Ba3La2Ti2Nb2O15 [P-3m1] by r2SCAN shifted to the HSE06 gap -> refractive index at 589 nm (across c) 2.29, refractive index at 589 nm (along c) 2.20
CsSrMoF₆ [#74] by r2SCAN+U shifted to the HSE06 gap -> refractive index at 589 nm (along a) 1.53, refractive index at 589 nm (along b) 1.55, refractive index at 589 nm (along c) 1.55
RaGa₂O₄ [#182] by r2SCAN shifted to the HSE06 gap -> refractive index at 589 nm (across c) 1.79, refractive index at 589 nm (along c) 1.77
Cs₂PoS₂ [#36] by r2SCAN+rVV10 shifted to the HSE06 gap -> refractive index at 589 nm (along a) 3.45, refractive index at 589 nm (along b) 2.20, refractive index at 589 nm (along c) 2.93
Fe₇Si₂O₁₂ [#15] by r2SCAN+U shifted to the HSE06 gap -> refractive index at 589 nm (along b) 1.44, refractive index at 589 nm (at 39° from a) 1.82, refractive index at 589 nm (at 20° from c) 1.94
AlSiAsS [#156] by r2SCAN+rVV10 shifted to the HSE06 gap -> refractive index at 589 nm (across c) 3.07, refractive index at 589 nm (along c) 2.75
calcium sulphate [#141] by r2SCAN shifted to the HSE06 gap -> refractive index at 589 nm (across c) 1.63, refractive index at 589 nm (along c) 1.68 [measured: CaSO4 (γ (soluble anhydrite), P6222): refractive index 1.546 (at 589 nm, along c); CaSO4 (γ-anhydrite (soluble anhydrite, hexagonal), P6222): refractive index 1.5 (at 589 nm, in the basal plane, varies with preparation method and temperature)]
CaSn(PO₄)₂ [#15] by r2SCAN shifted to the HSE06 gap -> refractive index at 589 nm (along b) 1.66, refractive index at 589 nm (at 15° from c) 1.67, refractive index at 589 nm (at 43° from a) 1.70
Ca2Si5N8 [P21] by r2SCAN shifted to the HSE06 gap -> refractive index at 589 nm (along b) 2.04, refractive index at 589 nm (at 29° from c) 2.05, refractive index at 589 nm (at 30° from a) 2.05
Ca₂YWO₆ [#14] by r2SCAN+U shifted to the HSE06 gap -> refractive index at 589 nm (nearly perpendicular to the ab plane) 1.80, refractive index at 589 nm (along b) 1.97, refractive index at 589 nm (at 8° from a) 2.02
SiNCl [#29] by r2SCAN+rVV10 shifted to the HSE06 gap -> refractive index at 589 nm (along a) 1.75, refractive index at 589 nm (along b) 1.85, refractive index at 589 nm (along c) 1.76
Na₃Y₂PuS₆ [#12] by r2SCAN shifted to the HSE06 gap -> refractive index at 589 nm (nearly perpendicular to the ab plane) 2.09, refractive index at 589 nm (at 4° from a) 2.26, refractive index at 589 nm (along b) 2.26
CsHoS2 [P63/mmc] by r2SCAN+rVV10 shifted to the HSE06 gap -> refractive index at 589 nm (across c) 2.29, refractive index at 589 nm (along c) 2.23
manganese germanium nitride [#33] by r2SCAN shifted to the HSE06 gap -> refractive index at 589 nm (along a) 2.46, refractive index at 589 nm (along b) 2.44, refractive index at 589 nm (along c) 2.47
AgCrTiSe4 [Ima2] by r2SCAN shifted to the HSE06 gap -> refractive index at 589 nm (along a) 3.19, refractive index at 589 nm (along b) 3.28, refractive index at 589 nm (along c) 3.64
CsRbGa₃ [#139] by r2SCAN shifted to the HSE06 gap -> refractive index at 589 nm (across c) 5.26, refractive index at 589 nm (along c) 4.27
HfZrO4 [P4/nbm] by r2SCAN shifted to the HSE06 gap -> refractive index at 589 nm (across c) 2.17, refractive index at 589 nm (along c) 2.21
KScO₂ [#166] by r2SCAN shifted to the HSE06 gap -> refractive index at 589 nm (across c) 1.91, refractive index at 589 nm (along c) 1.82
Cs₃TbBi₂Te₆ [#12] by r2SCAN+rVV10 shifted to the HSE06 gap -> refractive index at 589 nm (perpendicular to the ab plane) 3.18, refractive index at 589 nm (along b) 3.90, refractive index at 589 nm (along a) 3.90
melilite-type Dy₂Be₂GeO₇ by r2SCAN shifted to the HSE06 gap -> refractive index at 589 nm (across c) 1.86, refractive index at 589 nm (along c) 1.83
C5H5CoN5O3 [P-1] by r2SCAN+rVV10 shifted to the HSE06 gap -> refractive index at 589 nm (at 31° from c) 1.62, refractive index at 589 nm (at 34° from a) 2.06, refractive index at 589 nm (at 47° from b) 2.29
BaAcGaS₄ [#11] by r2SCAN+rVV10 shifted to the HSE06 gap -> refractive index at 589 nm (along b) 2.35, refractive index at 589 nm (at 44° from a) 2.36, refractive index at 589 nm (at 26° from c) 2.41
La₂AtBr₅ [#6] by r2SCAN shifted to the HSE06 gap + spin-orbit coupling -> refractive index at 589 nm (along a) 2.15, refractive index at 589 nm (perpendicular to the ab plane) 2.22, refractive index at 589 nm (along b) 2.24
AlSbI₆ [#12] by r2SCAN+rVV10 shifted to the HSE06 gap -> refractive index at 589 nm (along b) 2.37, refractive index at 589 nm (at 29° from c) 2.44, refractive index at 589 nm (at 55° from a) 2.54